Calculated properties

We ran r2SCANh on Ac2Mg3P4 (space group P3m1) and found that its volume is 26.1 Å³ per atom.